Simulation summary

formula, space group, functional, result
Sc3RuIn3Ge2, P-62m, DFT (r2SCAN), "electrons per atom (filled shells, In 5p) 2.2; band centre from the Fermi level (filled shells, In 5p) -3.57 eV; electrons per atom (filled shells, Ge 4s) 1.3; band centre from the Fermi level (filled shells, Ge 4s) -9.04 eV; electrons per atom (filled shells, Ge 4p) 3.3; band centre from the Fermi level (filled shells, Ge 4p) -3.07 eV"
ErIr3B2, P6/mmm, DFT (r2SCAN), "electrons per atom (filled shells, Er 5d) 2.1; band centre from the Fermi level (filled shells, Er 5d) -3.35 eV; electrons per atom (filled shells, Ir 5d) 7.8; band centre from the Fermi level (filled shells, Ir 5d) -3.77 eV; electrons per atom (filled shells, B 2p) 2.5; band centre from the Fermi level (filled shells, B 2p) -5.15 eV"
CuMnSbS4, Imma, DFT (r2SCAN), "electrons per atom (filled shells, Cu 3d) 9.7; band centre from the Fermi level (filled shells, Cu 3d) -2.35 eV; electrons per atom (filled shells, Mn 3d) 5.3; band centre from the Fermi level (filled shells, Mn 3d) -3.37 eV; electrons per atom (filled shells, Sb 5s) 1.7; band centre from the Fermi level (filled shells, Sb 5s) -9.82 eV"
BaSrMgSe3, Pnma, r²SCAN+rVV10, "electrons per atom (filled shells, Ba 5p) 6.0; band centre from the valence band top (filled shells, Ba 5p) -12.21 eV; electrons per atom (filled shells, Se 4p) 5.4; band centre from the valence band top (filled shells, Se 4p) -1.39 eV"
AmSb3O9, Cmcm, DFT (r2SCAN), "electrons per atom (filled shells, Sb 5p) 1.1; band centre from the valence band top (filled shells, Sb 5p) -5.73 eV; electrons per atom (filled shells, O 2p) 5.0; band centre from the valence band top (filled shells, O 2p) -3.44 eV"
Ba2RhPtIn6, Immm, DFT (r2SCAN), "electrons per atom (filled shells, Ba 5p) 5.9; band centre from the Fermi level (filled shells, Ba 5p) -14.49 eV; electrons per atom (filled shells, Rh 4d) 8.5; band centre from the Fermi level (filled shells, Rh 4d) -3.00 eV; electrons per atom (filled shells, Pt 5d) 9.0; band centre from the Fermi level (filled shells, Pt 5d) -4.18 eV"
K3ScSb2Se6, C2/m, r²SCAN+rVV10, "electrons per atom (filled shells, K 3p) 6.0; band centre from the valence band top (filled shells, K 3p) -13.93 eV; electrons per atom (filled shells, Sc 3d) 1.6; electrons per atom (filled shells, Sb 5s) 1.9; band centre from the valence band top (filled shells, Sb 5s) -8.02 eV; electrons per atom (filled shells, Sb 5p) 2.3"
La5FeAu2, Pbam, DFT (r2SCAN), "electrons per atom (filled shells, La 5d) 2.3; band centre from the Fermi level (filled shells, La 5d) -1.49 eV; electrons per atom (filled shells, La 4f) 0.2; band centre from the Fermi level (filled shells, La 4f) -1.39 eV; electrons per atom (filled shells, Fe 3d) 6.9; band centre from the Fermi level (filled shells, Fe 3d) -1.53 eV"